Q: What does rVV10 give for ScSeCl (Pmmn)?
A: The heat of formation is -1.97 eV/atom.

Q: What does DFT (r2SCAN) give for the Co 2p core level of CoAs (Pnma) (reference: CoTe2, in space group 164)?
A: The core-level binding energy referenced to the Fermi level is 778.30 eV, the core-level binding energy shift is 0.24 eV, the initial-state BE shift is 0.42 eV and the screening contribution to the core-level shift is -0.18 eV.

Q: What does DFT (r2SCAN) give for Ti2NiPdCu2Al2 (P-4m2)?
A: The shortest Ti–Cu bond length is 2.55 angstrom, the shortest Ti–Ni bond length is 2.55 angstrom, the shortest Cu–Al bond length is 2.58 angstrom, the shortest Ni–Al bond length is 2.58 angstrom and the shortest Pd–Al bond length is 2.63 angstrom.

Q: What does r²SCAN+U give for Co₂ScSnO₆ (R3)?
A: The shortest Co–O bond length is 1.95 angstrom, the shortest Sn–O bond length is 2.04 angstrom and the shortest Sc–O bond length is 2.05 angstrom.